First-principles data

Y11Co4Ga9 [Cmmm] by r2SCAN meta-GGA -> nearest neighbours (Y–Co) 2.66 Å, nearest neighbours (Co–Ga) 2.71 Å, nearest neighbours (Y–Ga) 3.01 Å